| crystal | space group | measured | functional | result |
|---|---|---|---|---|
| tetragonal RbMn₂CuP₂ | #139 | - | r2SCAN | theoretical density 4.19 g/cm3; cohesive energy of the solid 3.48 eV per atom |
| ScZrTi2As2 | I4mm | - | r2SCAN | theoretical density 5.96 g/cm3 |
| SrCa8P | P-3m1 | - | PBEsol | theoretical density 1.82 g/cm3; DOS at EF 1.37 per eV per atom |
| 4H diamond (carbon) | - | C (graphite, P63/mmc): density = 2.26 g/cm³ (298 K) | r2SCAN+D3 | theoretical density 3.55 g/cm3; energy relative to the most stable decomposition products 107 meV per atom |
| monoclinic Li₂CrVO₄ | #10 | - | r2SCAN+U | theoretical density 4.25 g/cm3; energy relative to the most stable decomposition products 3 meV per atom |
| LiZrPdTl | F-43m | - | r2SCAN+rVV10 | theoretical density 9.81 g/cm3; energy relative to the most stable decomposition products 14 meV per atom; cohesive energy of the solid 4.07 eV per atom |
| rhombohedral Y₅C₃H₄ | #166 | - | r2SCAN | theoretical density 4.66 g/cm3; energy relative to the most stable decomposition products 68 meV per atom; cohesive energy of the solid 4.97 eV per atom; DOS at EF 0.16 per eV per atom |
| NiMnO3 | Pm-3m | - | r2SCAN | theoretical density 5.53 g/cm3; energy relative to the most stable decomposition products 881 meV per atom; cohesive energy of the solid 4.15 eV per atom; DOS at EF 0.76 per eV per atom |
| cubic Hf₄Rh₅Sn₄ | #215 | - | r2SCAN | theoretical density 11.14 g/cm3; cohesive energy of the solid 5.85 eV per atom; DOS at EF 0.77 per eV per atom |
| KCr2F6 | I-4m2 | - | r2SCAN+U | theoretical density 3.33 g/cm3; energy relative to the most stable decomposition products 16 meV per atom |
| Gd4BiO4Br | Pmmn | - | r2SCAN+rVV10 | theoretical density 8.29 g/cm3; energy relative to the most stable decomposition products 22 meV per atom; cohesive energy of the solid 6.34 eV per atom; DOS at EF 0.12 per eV per atom |
| K2IrBr2F4 | C2/m | - | r2SCAN | theoretical density 4.18 g/cm3; energy relative to the most stable decomposition products 21 meV per atom; cohesive energy of the solid 3.63 eV per atom |
| orthorhombic RbTiI₃ | #62 | - | r2SCAN+U | theoretical density 4.17 g/cm3; energy relative to the most stable decomposition products 8 meV per atom |
| rhombohedral ScRu₂Au₃Zn₄ | #166 | - | r2SCAN | theoretical density 11.92 g/cm3; energy relative to the most stable decomposition products 124 meV per atom; cohesive energy of the solid 3.53 eV per atom; DOS at EF 0.45 per eV per atom |
| rhombohedral CsInO₂ | #166 | - | r2SCAN+rVV10 | theoretical density 6.94 g/cm3; energy relative to the most stable decomposition products 23 meV per atom; cohesive energy of the solid 4.00 eV per atom |
| rhombohedral FeCrF₆ | #148 | - | r2SCAN+U | theoretical density 3.82 g/cm3 |